First-principles data

Formula	Symmetry	Method	Result
PbZrO3	P4mm	PBEsol	cell volume V 71.84 Å³; number of atoms in the cell 5; volume per atom 14.37 Å³
cubic Ca4H7F	P-43m	PBEsol	cell volume V 155.7 Å³; number of formula units Z 1; volume per atom 12.97 Å³
monoclinic Y3MnTe	P2_1/m	r2SCAN+rVV10	cell volume V (10 atoms) 271.0 Å³
Na2ZnGeO4	C2/m	LDA	cell volume V 160.3 Å³; number of atoms in the cell 16
tetragonal ErNiGa5	P4/mmm	SevenNet-0 (machine-learned potential)	cell volume V 122.5 Å³; number of atoms in the cell 7; volume per atom 17.50 Å³
cubic RuPd7	Fm-3m	r2SCAN	cell volume V (32 atoms) 476.8 Å³
orthorhombic Cd2STe	Pmc2_1	HSE06	cell volume V 240.8 Å³; number of formula units Z 2
NaTl-type LiCd	Fd-3m	PBEsol	cell volume V 286.7 Å³; number of formula units Z 8; volume per atom 17.92 Å³
orthorhombic BaSrCa2Zn2N4	Amm2	r2SCAN	cell volume V 373.7 Å³; number of formula units Z 2
tetragonal Hf3WO8	P-4m2	PBEsol	cell volume V 126.6 Å³; number of formula units Z 1; volume per atom 10.55 Å³
α-Y2Si2O7	P-1	PET-OMAD-S (machine-learned potential)	cell volume V 521.1 Å³; number of formula units Z 4; volume per atom 11.84 Å³
trigonal BaAlGeH	P3m1	LDA	cell volume V 80.44 Å³; number of formula units Z 1
Ag3SbO3	P-62m	r2SCAN+rVV10	cell volume V (28 atoms) 423.6 Å³; volume per atom 15.13 Å³
rhombohedral lutetium(III) selenide (Lu2Se3)	R-3c	r2SCAN	cell volume V (hexagonal axes) 811.0 Å³; number of atoms in the cell 30; volume per atom 27.03 Å³
rhombohedral GaSiP	R3m	r2SCAN	cell volume V (hexagonal axes) 363.1 Å³; number of formula units Z 6
orthorhombic SrCaFeAlO5	P2_12_12_1	r2SCAN	cell volume V 451.8 Å³; number of formula units Z 4
orthorhombic LaRhGe2	Cmcm	PBEsol	cell volume V 322.2 Å³; number of formula units Z 4
monoclinic Sc4CNS2	P2/m	PBEsol	cell volume V (Z = 1) 114.2 Å³
monoclinic BiRhI6	C2	SevenNet-l3i5+D3(BJ) (machine-learned potential)	cell volume V 595.7 Å³; number of atoms in the cell 16
trigonal GaB2As2Sb	P3m1	PET-OMAD-S (machine-learned potential)	cell volume V 107.7 Å³; number of atoms in the cell 6
tetragonal ordered Ge0.5Sn0.5O2	I4_1md	rigid-ion Morse (force field)	cell volume V (24 atoms) 256.5 Å³
perovskite zinc metagermanate	Pnma	r2SCANh	cell volume V (Z = 4) 183.2 Å³
B2 AuMg	-	revPBE	cell volume V (2 atoms) 36.97 Å³
tetragonal Li2HgSiO4	I-42m	r2SCAN	cell volume V 177.4 Å³; number of atoms in the cell 16; volume per atom 11.09 Å³
monoclinic ordered In0.5Al0.5F2	C2	PBE	cell volume V (12 atoms) 279.6 Å³
tetragonal W2P	I4_1/amd	PET-OMat-S (machine-learned potential)	cell volume V 191.4 Å³; number of atoms in the cell 12
Hf3Co2Pt2Si5	Pmm2	MACE-MPA-0 (machine-learned potential)	cell volume V (12 atoms) 200.7 Å³
tetragonal Pd8Ag	I4/mmm	BEEF-vdW	cell volume V (Z = 2) 288.7 Å³; volume per atom 16.04 Å³
SnSi4C3Ge2	P3m1	r2SCAN	cell volume V (Z = 1) 147.0 Å³; volume per atom 14.70 Å³
PtAgBi2	P-3m1	PBEsol	cell volume V (4 atoms) 95.29 Å³; volume per atom 23.82 Å³
cubic cobalt (Co)	Fm-3m	optB88-vdW	cell volume V 43.01 Å³; number of atoms in the cell 4; volume per atom 10.75 Å³
rhombohedral IrIn6O12	R-3	PBEsol	cell volume V (hexagonal axes, Z = 3) 699.9 Å³; volume per atom 12.28 Å³